| compound | symmetry | case | functional | valence band maximum below the vacuum level [eV] |
|---|---|---|---|---|
| CaMgTaN3 | P21/m | (100) surface, 11.5 Å film | hybrid DFT (HSE06) | 2.96 |
| HfSiO4 | I41/amd | (110) surface, ending in 2 O over HfSi, from the bulk band edges | DFT (r2SCAN) | 8.60 |
| SnGe3S6 | P21 | (100) surface | DFT (r2SCAN) | 6.00 |
| Gd2Ti2O7(110) surface | Cmc2_1 | O termination above Ti, from the bulk band edges | hybrid DFT (HSE06) | 7.30 |
| Ag3InGa2Se6(105) surface | I-4 | Ag termination above Se, from the bulk band edges | hybrid DFT (HSE06) | 5.95 |